DFT results

| Crystal | Space group | Theory | Result |
|---|---|---|---|
| Sr3Ti2Ge(BO3)6 | P-1 | r²SCAN | volume of the conventional unit cell (Z = 1) 333.3 Å³ |
| Pb2GeSiO8 | C2/m | r²SCAN | cell volume V 267.2 Å³; number of atoms in the cell 24; volume per atom 11.13 Å³ |
| hcp Ag | - | PBE+D3(BJ) | unit cell volume (2 atoms) 33.94 Å³ |
| Rh2Sb | Fm-3m | MACE-MPA-0 (machine-learned potential) | unit cell volume (12 atoms) 218.7 Å³ |
| BeKAs | P-6m2 | HSEsol | conventional cell volume (3 atoms) 66.42 Å³; volume per atom 22.14 Å³ |
| NaTl3(SeO3)2 | P-3m1 | r²SCAN | conventional cell volume (Z = 1) 225.4 Å³; volume per atom 18.78 Å³ |
| CuPt-ordered In2AsSb | - | r²SCAN | unit cell volume (hexagonal axes) 382.1 Å³; number of atoms in the cell 12 |
| antiperovskite AlLa3C | - | HISS | conventional cell volume (5 atoms) 143.5 Å³ |
| Pt2Au3 | I4/mmm | OFR2 | cell volume (10 atoms) 162.7 Å³ |
| Ir2Fe | Immm | r²SCAN | conventional cell volume 81.36 Å³; number of atoms in the cell 6 |
| Fe16Mn4Zr3Hf | P-43m | r²SCAN | unit cell volume (24 atoms) 328.8 Å³ |
| BaCaHg2Bi4 | Imma | PET-OMAD-S (machine-learned potential) | unit cell volume 945.5 Å³; number of formula units Z 4 |